DFT results

Calculations on Pd5RuGe3 in Amm2, orthorhombic with r²SCAN yield a unit cell volume (Z = 2) of 271.1 Å³.
Calculations on NbW4Mo2 in Cm with GGA-PBEsol yield a conventional cell volume (14 atoms) of 221.5 Å³.
Calculations on V4Ge2C in Pmma, orthorhombic with r²SCAN yield a cell volume V of 179.8 Å³ and a number of formula units Z of 2.
Calculations on Ti2GeO5 in Pmmn with HSE yield a unit-cell volume (16 atoms) of 198.4 Å³ and a volume per atom of 12.40 Å³.
With GGA-PBEsol, we obtain for SrTaNO2 in Pmm2, orthorhombic a cell volume V of 65.27 Å³, a number of formula units Z of 1 and a volume per atom of 13.05 Å³.
Calculations on ordered In0.75Al0.25P0.5As0.5 in Cm, monoclinic with PET-OMAD-S (machine-learned potential) yield a volume of the conventional unit cell (16 atoms) of 405.3 Å³.
Calculations on Laves phase RbBi2 with PBE0 yield a volume of the conventional unit cell (24 atoms) of 894.0 Å³.
With PET-OMAD-S (machine-learned potential), we obtain for InAlO3 in Cm, monoclinic a volume of the conventional unit cell (20 atoms) of 222.5 Å³ and a volume per atom of 11.12 Å³.
Calculations on zinc-blende niobium(III) nitride with GGA-PBEsol yield a unit cell volume (8 atoms) of 105.9 Å³.
Calculations on CuAg3Br4 in P-43m, cubic with r²SCAN yield a unit cell volume (Z = 1) of 225.8 Å³.
Calculations on NiBi4 in P4/nbm, tetragonal with GGA-PBEsol yield a cell volume (Z = 2) of 263.9 Å³.
Calculations on HgI2Br in P1, triclinic with SCAN+rVV10 yield a volume of the conventional unit cell (Z = 2) of 300.9 Å³ and a volume per atom of 37.61 Å³.
Calculations on C16H22Br6F2Sb2Sn in P-1, triclinic with vdW-DF2 yield a volume of the conventional unit cell (49 atoms) of 735.7 Å³ and a volume per atom of 15.01 Å³.
Calculations on Mg5Tl2In12Si5As4P20 in I-4, tetragonal with r²SCAN yield a cell volume (96 atoms) of 2320 Å³.
With r2SCAN+rVV10, we obtain for melilite-type Ca2ZnSi2O7 a cell volume (Z = 2) of 301.0 Å³.
Calculations on Mg3Y2As4 in P-43m with GGA-PBE yield a unit-cell volume of 264.2 Å³ and a number of atoms in the cell of 9.
Calculations on cubic strontium difluoride in Fm-3m, cubic with PBE+D3(BJ) yield a volume of the conventional unit cell of 200.5 Å³ and a number of atoms in the cell of 12.
With r²SCAN, we obtain for LiHfRhSn in F-43m, cubic a unit-cell volume of 263.0 Å³ and a number of formula units Z of 4.
With r²SCAN, we obtain for ScCoGa5 in P4/mmm, tetragonal a cell volume V of 110.2 Å³ and a number of atoms in the cell of 7.
With r²SCAN, we obtain for InTiN2 in R3m, rhombohedral a unit-cell volume (hexagonal axes) of 978.5 Å³ and a number of atoms in the cell of 72.
Calculations on SrFeAl4 in Pmma, orthorhombic with r²SCAN yield a volume of the unit cell of 232.3 Å³, a number of formula units Z of 2 and a volume per atom of 19.36 Å³.
Calculations on ordered Si0.125Ge0.875 in P3m1, trigonal with PET-MAD-S 1.6 (machine-learned potential) yield a cell volume V (8 atoms) of 180.5 Å³.
With r²SCAN, we obtain for TlAgV2O6 in C2/c, monoclinic a cell volume of 621.2 Å³ and a number of formula units Z of 4.
Calculations on AgBiS2 (silver bismuth sulphide) in R3m, rhombohedral with HSE yield a unit cell volume (hexagonal axes, Z = 3) of 330.4 Å³.